Calculated properties

crystal	space group	system	theory	remark	result
ScNi2Al2	P4/nmm	(100) surface, 3.8 Å film	PBEsol+DMFT	-	Sommerfeld constant 6.815 mJ/(mol K²)
IrSi3As2	P1	-	r²SCAN	-	CV at 50 K 23.4 J/(mol K); CV at 100 K 63.6 J/(mol K); CV at 200 K 110.4 J/(mol K); CV at 298 K 129.0 J/(mol K); CV at 600 K 144.0 J/(mol K); CV at 1000 K 147.6 J/(mol K)
orthorhombic Ag2MnSbS4	Pmn2_1, no. 31	-	r²SCAN	-	formation energy relative to the convex hull 83 meV/atom; atomization energy per atom 3.28 eV per atom; DOS at the Fermi level 0.07 per eV per atom; bare Sommerfeld coefficient 1.28 mJ/(mol K²); mass density 4.54 g/cc; SOC-corrected formation energy -0.361 eV per atom
La4Cu2N	I4/mmm	-	r²SCAN	-	formation energy relative to the convex hull 68 meV/atom; atomization energy per atom 4.52 eV per atom; DOS at the Fermi level 0.91 per eV per atom; bare Sommerfeld coefficient 14.98 mJ/(mol K²); mass density 6.31 g/cc
half-Heusler TiNiSb	-	-	r²SCAN	-	CV at 50 K 18.9 J/(mol K); CV at 100 K 46.8 J/(mol K); CV at 200 K 65.7 J/(mol K); CV at 298 K 70.5 J/(mol K); CV at 600 K 73.8 J/(mol K); CV at 1000 K 74.4 J/(mol K)
orthorhombic FrInO	Cmce, no. 64	-	r²SCAN+rVV10	-	formation energy relative to the convex hull 0.0 meV/atom; DOS at the Fermi level 0.018 per eV per atom; bare Sommerfeld coefficient 0.12 mJ/(mol K²); mass density 7.06 g/cc; SOC-corrected formation energy -1.257 eV per atom
trigonal TiCo2P2	P-3m1, no. 164	-	PBEsol+DMFT	-	Sommerfeld constant 12.885 mJ/(mol K²)
amorphous La80Zr13Hf7 oxide	-	-	r²SCAN+rVV10	a learned potential made the glass	S_vib at room temperature 3.08 k_B per atom; zero-point energy (ZPE) 51.2 meV/atom